Calculated properties

Q: What does r2SCAN + SOC give for BiOSe (space group I4/mmm) (remark: The undoped crystal's own electrons and holes change the coefficient by 10 μV/K or more up to 10¹⁹ per cm³ at 600 K and up to 10²⁰ at 900 K, and the second set's often at heavier doping and lower temperature too. Those values, of which some even have their sign reversed, hang on the gap, and on giving electrons and holes the same relaxation time. r2SCAN usually makes a gap too narrow. HSE06 gives these bands a gap of 0.86 eV)?
A: The Seebeck coefficient S of the undoped material at 300 K is -348 μV/K, the Seebeck coefficient S of the undoped material at 600 K is -204 μV/K and the Seebeck coefficient S of the undoped material at 900 K is -154 μV/K.

Task: estimate the HSE06 + SOC result for AgAlSnS4 (space group Imma).
Answer: Seebeck tensor component Saa at 900 K without doping -428 μV/K, undoped b-axis Seebeck coefficient at 900 K -472 μV/K and intrinsic c-axis thermopower at 900 K -418 μV/K